First-principles data

DFT (PBE) run on metallic silver (Fm-3m) finished: unit-cell volume (4 atoms) = 71.31 Å³, volume per atom = 17.83 Å³
RPBE run on C (Fd-3m) finished: unit-cell volume (8 atoms) = 46.27 Å³
DFT (PBE) run on CsGeIO6 (P312) finished: unit-cell volume (Z = 1) = 157.9 Å³
DFT-LDA run on PdSb3Ti2 (P-4m2) finished: unit-cell volume = 115.8 Å³, number of formula units Z = 1, volume per atom = 19.30 Å³